DFT results

monoclinic Ba3NF3 (P2_1/m), N_{F} defect, crystallographic site 2e, x/a = 0.01, y/b = 0.25, z/c = 0.11 by r2SCAN with HSE06 band edges (remark: further charges may be stable) → double acceptor level (−1/−2) below Ec 1.28 eV
tetragonal BaGe2P2 (P4_2mc), V_{Ge} defect, crystallographic site 4e, x/a = 0.17, y/b = 0.5, z/c = 0.62 by DD-RSH-CAM → double donor level (+2/+1) below Ec 0.90 eV, donor level (+1/0) above Ev 0.36 eV, donor level (+1/0) below Ec 0.87 eV
gallium nitride, Hf_{Ga} defect by HSE06 (remark: further charges may be stable) → donor level (+1/0) below Ec 0.03 eV
triclinic Nb2MoO8 (P1), Tm_{Nb} defect, on the 1a site, fractional coordinates 0.37, 0.13, 0.26 by r2SCAN with HSE06 band edges (remark: 4f levels left out) → double donor level (+2/+1) below Ec 2.57 eV